DFT results

compound; space group; case; functional; result
Y4IrAu3; P4/mmm; -; r2SCAN; "Y 4d partial density of states at the Fermi level per eV per Y atom 0.60; Ir 5d partial density of states at the Fermi level per eV per Ir atom 0.62; Au 5d partial density of states at the Fermi level per eV per Au atom 0.087"
K2Cu2TiTe4; C222; -; r2SCAN + SOC; "valence-band spin splitting 11 meV; valence-band spin-splitting constant 0.20 eV Å; spin splitting Δ_CB 0.00 meV; conduction-band spin-splitting coefficient α 0.11 eV Å"
Ba6ZnGa3; P21/m; -; r2SCAN; density of states at the Fermi level 0.66 per eV per atom
Cu3VTe3S; R3m; interstitial H; r2SCAN with HSE06 band edges; "no-phonon line energy for hole trapping by the defect in charge state -1 0.62 eV; Franck-Condon shift d_FC for capture of a hole by a center of charge -1 0.23 eV; average vibrational quantum for hole capture by a center of charge -1 88 meV; classical hole capture barrier (q = -1) 0.17 eV; vertical emission energy for radiative hole capture by the -1 state 0.40 eV; 300 K emission peak width (FWHM) for capture of a VBM hole by the -1 charge state 0.34 eV"
PaTiBr6; C2/m; -; r2SCAN+U+rVV10; "magnitude of the Pa spin magnetic moment with spin-orbit coupling 0.96 μB; magnitude of the Ti spin magnetic moment with spin-orbit coupling 1.57 μB; net μ_spin (SOC) 2.93 μB per formula unit"
CrMn2Fe4; P1; -; r2SCAN; "maximum ρλ over the transport axes 27.1 ×10⁻¹⁶ Ω m²; degree of transport spin polarisation 58 %"
Na3TeF; Pm-3m; under biaxial strain of -2.4% in the (001) plane, other dimensions fixed; HSE12+SOC; "theoretical direct band gap 3.712 eV; E_strain 6.226 meV/atom; ⟨σ_∥⟩ (tension positive) -2.167 GPa"
EuLiTeF; P4/nmm; -; PBEsol; "isotropic shear modulus μ (Hill approximation) 26.84 GPa; isotropic Young's modulus in the Voigt–Reuss–Hill (VRH) scheme 66.93 GPa; elastic stiffness coefficient c11 85.18 GPa; elastic stiffness coefficient c12 20.76 GPa; elastic stiffness coefficient c13 31.40 GPa; elastic stiffness coefficient c33 60.70 GPa"
MgZnSe2; R-3m; -; PBEsol; theoretical direct band gap 0.625 eV
CsScCdCl6; P312; -; PBEsol; "lowest zone-center optical phonon frequency (negative if imaginary) 41.97 cm⁻¹; mean high-frequency relative permittivity 2.853; static refractive index n(0) averaged over directions 1.689; signed birefringence (n_ε − n_ω) -0.127"
Fr2SnI4; I4/mmm; -; HSE06; theoretical direct band gap 1.445 eV
copper(I) tetracyanoborate; P-43m; -; HSE06; theoretical VBM–CBM gap 4.8 eV